First-principles data

Within r2SCAN+rVV10, Au2K4SbAs in Amm2 is found to have an average volume per atom of 30.9 Å³/atom. monoclinic ZrO2(110) covered by IrO2(101) was studied in r2SCAN+rVV10, where its shortest interfacial contact distance equals 2.01 Å and its interfacial dipole equals 1.11 eV. ReNbBiO6 (010) in Pna21 was studied in r²SCAN, where its surface energy σ equals 1.04 J/m². Within r²SCAN, strontium hydride chloride in P4/nmm is found to have an energy above the convex hull of 0.0 meV atom⁻¹, an E_coh of 3.63 eV/atom and a volumetric mass density of 3.51 g/cm^3. Experimentally, it has a density of 3.48 g/cm³ (PbClF type, 298 K). Holes in zinc sulfide in P63mc was studied in r2SCAN + SOC, where its Seebeck coefficient (1e+19 cm⁻³ doping, 300 K) equals 367 μV K⁻¹. Within r2SCAN with HSE06 band edges, Zr on Lu's site in Lu4Zr3O12 in P1 (site 1a at 0.09 0.55 0.25, in the growth that favours it most) (remark: further charges may be stable) is found to have a ΔEf(q = +1) with the Fermi energy at the VBM of -4.47 eV and a ΔEf(q = 0) with the Fermi energy at the VBM of 0.53 eV. Within r²SCAN, Sn2V in Fddd is found to have a volumetric mass density of 7.71 g/cm^3, an E_coh of 3.78 eV/atom and a N(EF) of 0.471 per eV per atom. Within r2SCAN+U, Ti3Al4B4O18 in P21/c (spin-unpolarized) is found to have an average volume per atom of 8.9 Å³/atom. Co3GdB2 in P6/mmm was studied in r²SCAN (remark: the magnetic order is undecided), where its largest atom-resolved magnetic moment equals 7.05 Bohr magnetons, its spontaneous magnetization equals 0.00 T and its absolute spin polarisation at the Fermi level equals 0.00 %. When it is measured, the saturation moment per atom is 1.15 μB. Zr5HfPb2O14 in Pm was studied in SevenNet-l3i5+D3(BJ) (machine-learned potential), where its enthalpy of mixing ΔH_mix from the P21/m end members PbZr3O7 and PbHf3O7 equals 0.403 meV atom⁻¹. Within r²SCAN, N-site C (CN) in KP4N7 in Pnma is found to have a room-temperature linewidth of the acceptor emission band of 0.73 eV. Within r2SCAN+U, CrIn3F6 in Fm-3m is found to have a mean combined spin moment of each Cr atom and the polarization it induces of 3 Bohr magnetons.